Calculated properties

1. orthorhombic Ga1 La1 O5 Sr2 (Fmmm, no. 69), O vacancy (VO), reduced coordinates (0.25, 0.25, 0), position 8e: r2SCAN with HSE06 band edges (remark: further charges may be stable) no. of unpaired e⁻ (charge +2) 0.00, no. of unpaired e⁻ (charge +1) 1, no. of unpaired e⁻ (charge 0) 0.00
2. columbite-type magnesium niobate, F-on-O substitution (FO), crystallographic site 8d, x/a = 0.08, y/b = 0.12, z/c = 0.59: r2SCAN with HSE06 band edges no. of unpaired e⁻ (charge +1) 0.00, no. of unpaired e⁻ (charge 0) 1, no. of unpaired e⁻ (charge -1) 0.00
3. tetragonal As1 In1 S4 (I-4, no. 82), interstitial As (As_i): r2SCAN+rVV10 with HSE06 band edges (remark: further charges may be stable) no. of unpaired e⁻ (charge +3) 0.00, no. of unpaired e⁻ (charge +2) 1, no. of unpaired e⁻ (charge +1) 0.00, no. of unpaired e⁻ (charge 0) 1, no. of unpaired e⁻ (charge -1) 0.00
4. ordered Hf0.5Zr0.5O2 (Cmmm, no. 65), interstitial Hf (Hf_i): r2SCAN with HSE06 band edges (remark: further charges may be stable) no. of unpaired e⁻ (charge +4) 0.00, no. of unpaired e⁻ (charge +2) 0.00, no. of unpaired e⁻ (charge 0) 0.00, no. of unpaired e⁻ (charge -1) 1
5. zircon-type YAsO4 (I41/amd), As vacancy: r2SCAN with HSE06 band edges (remark: further charges may be stable) no. of unpaired e⁻ (charge +2) 1, no. of unpaired e⁻ (charge +1) 0.00, no. of unpaired e⁻ (charge 0) 1, no. of unpaired e⁻ (charge -1) 0.00, no. of unpaired e⁻ (charge -3) 0.00
6. rhombohedral Cl1 F6 Na3 Sn2 (R-3c, no. 167), H in an interstitial position (H_i): r2SCAN with HSE06 band edges no. of unpaired e⁻ (charge +1) 0.00, no. of unpaired e⁻ (charge 0) 1, no. of unpaired e⁻ (charge -1) 0.00
7. Ca2(C2O4)Cl2·2H2O (C2/m), N on O's site, site 8j at 0.11 0.32 0.99: r2SCAN with HSE06 band edges no. of unpaired e⁻ (charge +1) 0.00, no. of unpaired e⁻ (charge 0) 1, no. of unpaired e⁻ (charge -1) 0.00
8. orthorhombic Li4GeO4 (lithium orthogermanate) (Cmcm, no. 63), Al-on-Ge substitution (AlGe): r2SCAN with HSE06 band edges (remark: further charges may be stable) no. of unpaired e⁻ (charge 0) 1, no. of unpaired e⁻ (charge -1) 0.00
9. 2-MnP4 (P-1), O on P's site, site 2i at 0.3 0.65 0.42: r2SCAN with HSE06 band edges (remark: further charges may be stable) no. of unpaired e⁻ (charge 0) 1, no. of unpaired e⁻ (charge -3) 2
10. orthorhombic Ge1 In2 S4 (Pnma, no. 62), interstitial In (In_i): r2SCAN with HSE06 band edges no. of unpaired e⁻ (charge +3) 0.00, no. of unpaired e⁻ (charge +2) 1, no. of unpaired e⁻ (charge +1) 0.00
11. MgHgO2 (R-3m), Al on Mg's site: r2SCAN with HSE06 band edges (remark: further charges may be stable) no. of unpaired e⁻ (charge +1) 0.00, no. of unpaired e⁻ (charge 0) 1
12. triclinic C10H12CdN4O4 (P-1, no. 2), S-on-O substitution (SO), Wyckoff position 2i (0.13, 0.29, 0.89): r2SCAN+rVV10 with HSE06 band edges (remark: further charges may be stable) no. of unpaired e⁻ (charge +1) 1, no. of unpaired e⁻ (charge 0) 0.00